Computed values

At the DFT (PBEsol) level, Be2HgSSe2 (space group Cmc21) shows a CBM effective mass of 0.24 m_0.
At the DFT (LDA) level, C4H6I2N2Zn (space group Cmcm) (at 8 GPa) shows a CBM effective mass of 1.05 m_0.
According to DFT (r2SCAN), F6SnZr (space group Fm-3m) has a CBM effective mass of 1.60 m_0.
According to r2SCAN+U+rVV10, Cl6CsUV (space group P312) has a CBM effective mass of 12.00 m_0.
At the DFT (r2SCAN) level, K3S6Sc2U (space group C2/m) shows a CBM effective mass of 0.71 m_0.
At the PBEsol+SOC level, AlLiPdZr (space group F-43m) shows a CBM effective mass of 1.05 m_0.
According to r2SCAN+rVV10, Hf2La2O5Te2 (space group I4/mmm) has a CBM effective mass of 0.55 m_0.
According to DFT (r2SCAN), TcO2 (space group P21/c) has a CBM effective mass of 2.40 m_0.